Computed values

formula; space group; case; method; remark; only thermodynamically stable charge state [e]
diamond cubic Si; Fd-3m; B on Si's site next to interstitial H; HSE06 hybrid DFT; shallow levels aren't counted; 0